Calculated properties

crystal  symmetry  system  theory  result
C9H19NO7  P1  -  r²SCAN+rVV10 shifted to the HSE06 gap  long-wavelength refractive index 1.57; optical dielectric constant 2.46; index of refraction at 589 nm 1.58; birefringence Δn at long wavelengths 0.056; birefringence at 589 nm 0.059; V$_d$ 71
Ca$_4$GeP$_4$  P4$_2$/nmc, tetragonal  O-for-P substitution, in the growth that favours it most  r²SCAN with HSE06 band edges  formation energy at the VBM for charge state +1 1.07 eV; formation energy at the VBM for charge state 0 1.65 eV; formation energy at the VBM for charge state -1 2.36 eV
Ag$_3$P$_6$Pd$_{20}$  Fm$\bar{3}$m, cubic  -  r2SCAN  theoretical bandgap energy 0.0 eV
AgInMg  I4mm, tetragonal  -  r2SCAN  occupation n_4d per Ag atom 9.8; E$_F$-referenced center of mass of the occupied Ag 4d partial DOS -5.55 eV; occupation n_5s per In atom 1.5; E$_F$-referenced center of mass of the occupied In 5s partial DOS -5.84 eV; occupation n_5p per In atom 2.9; E$_F$-referenced center of mass of the occupied In 5p partial DOS -3.11 eV